Computed values

formula	space group	system	method	remark	result	observed
Ca2Nd2FeNb3O14	P2/c	interstitial Cu	r2SCAN+U	4f moments left out	E_b of one added Cu atom -2.24 eV; relaxation volume Ω_rel of an interstitial copper atom 12.5 Å³; change in the cell's net magnetic moment due to a single copper interstitial 1 Bohr magnetons	-
TiAl(110) on a MgSb2O6(100) substrate	-	-	r2SCAN+rVV10 with HSE06 band edges	this method failed a lab check: a barrier's change between two metals on one substrate	n-type SBH -0.209 eV; p-type SBH 3.48 eV	-
Al2TeO6	Pnnm	-	r2SCAN + SOC	-	r2SCAN+SOC band gap 3.85 eV	-
La3Al4Si2	C2/m	-	r²SCAN	-	shear elastic modulus 57.6 GPa; elastic modulus (E) 138 GPa; Poisson's ratio 0.19; crystal density 4.48 g cm⁻³; bulk modulus B 72.4 GPa; universal anisotropy index A^U 0.28	-
ordered YSc0.5In0.5N2	Pmmm	-	PET-MAD-S 1.6 (machine-learned potential)	-	B_0 171 GPa	-
Zn2TeSe	R3m	-	r2SCAN+rVV10	-	splitting of the top two valence bands 0.00 eV	-
C12H6CdF2N2O4	C2/c	-	r2SCAN+rVV10	elastically unstable	elastic constant C11 105 GPa; elastic constant C12 31.2 GPa; elastic constant C13 32.3 GPa; elastic constant C22 22.5 GPa; elastic constant C23 13.5 GPa; elastic constant C33 57.3 GPa	-
cubic LaAlO3(100) with a WO3(001) overlayer	-	-	r2SCAN+rVV10	-	work per unit area to separate the interface into two free surfaces 1.38 J/m²; shortest interatomic distance across the interface 1.83 Å; interface dipole Δ 1.75 eV	-
Ta4AlC2As	P-6m2	-	r²SCAN	-	imaginary part of the interband dielectric function at 3 eV 18; imaginary part of the interband dielectric function at 5 eV 10	-
CuAl2-type FeGe2	-	-	WC	-	mean density of states in a window of roughly ±0.2 eV centred on E_F 0.481 states/eV per atom; spin polarization ratio near the Fermi energy -13.92 %; maximum local spin moment 1.288 Bohr magnetons	ordered moment 1 μB (for Fe, 4.2 K, approximate)
Sr4MnP4	P4_2/nmc	-	r2SCAN+rVV10	metallic, and in good metals electrons carry most of the heat	bulk/shear modulus ratio 1.89; longitudinal wave velocity 4.90 km s⁻¹; transverse acoustic velocity 2.73 km s⁻¹; v_m 3.04 km s⁻¹; Θ_D 302 K; κ_min 0.64 W/(m·K)	-
KTh2V3O12	C2/c	-	r²SCAN	-	electric field gradient (EFG) V_zz at potassium nuclei -2.00 ×10²¹ V/m²; EFG asymmetry parameter η at the K site 0.46; absolute value of eQV_zz/h at the potassium nucleus 2.91 MHz; highest nuclear quadrupole resonance frequency of potassium 1.51 MHz; electric field gradient (EFG) V_zz at thorium nuclei 38.5 ×10²¹ V/m²; EFG asymmetry parameter η at the Th site 0.51	-